G0W0 from r2SCAN predicts that YMoN2 (Pnma, No. 62) has a lifetime of electrons at 2 eV by G0W0 of 8.4 fs, an inelastic mean free path of electrons at 2 eV by G0W0 of 2.1 nm, an inelastic mean free path of electrons at 5 eV by G0W0 of 0.9 nm, a lifetime of holes at 2 eV by G0W0 of 6.6 fs and an inelastic mean free path of holes at 2 eV by G0W0 of 1.9 nm. G0W0 from r2SCAN gives ZrGeTe (P4/nmm, No. 129) a lifetime of electrons at 2 eV by G0W0 of 10.5 fs, an inelastic mean free path of electrons at 2 eV by G0W0 of 3.9 nm, an inelastic mean free path of electrons at 5 eV by G0W0 of 1.2 nm, a lifetime of holes at 2 eV by G0W0 of 11.9 fs and an inelastic mean free path of holes at 2 eV by G0W0 of 4.6 nm. G0W0 from r2SCAN gives cubic tantalum(IV) carbide a lifetime of electrons at 2 eV by G0W0 of 12.0 fs, an inelastic mean free path of electrons at 2 eV by G0W0 of 10.7 nm, an inelastic mean free path of electrons at 5 eV by G0W0 of 2.2 nm, a lifetime of holes at 2 eV by G0W0 of 14.6 fs and an inelastic mean free path of holes at 2 eV by G0W0 of 9.4 nm. G0W0 from r2SCAN gives YCo2Ga3 (Cmcm, No. 63) a lifetime of electrons at 2 eV by G0W0 of 5.2 fs, an inelastic mean free path of electrons at 2 eV by G0W0 of 1.82 nm, an inelastic mean free path of electrons at 5 eV by G0W0 of 0.7 nm, a lifetime of holes at 2 eV by G0W0 of 3.0 fs and an inelastic mean free path of holes at 2 eV by G0W0 of 0.3 nm. G0W0 from r2SCAN gives Pd4InGe (Pmc21) (start: r²SCAN) a lifetime of electrons at 2 eV by G0W0 of 12.3 fs, an inelastic mean free path of electrons at 2 eV by G0W0 of 8.1 nm, a lifetime of holes at 2 eV by G0W0 of 10.8 fs, an inelastic mean free path of holes at 2 eV by G0W0 of 1.3 nm and an inelastic mean free path of electrons at 5 eV by G0W0 of 1.66 nm.